First-principles data

At the DFT (r2SCAN) level, AlB12C2 in Cm, No. 8 (at 600 K) shows a lattice thermal conductivity of 17 W/(m K), an isotopically pure lattice thermal conductivity of 18 W/(m K), a lattice thermal conductivity in 100 nm grains of 11 W/(m K), a lattice thermal diffusivity of 4.0 mm²/s, an isochoric heat capacity of 4.26 MJ/(m³ K) and a heat capacity weighted anharmonic linewidth percent of frequency of 1.1.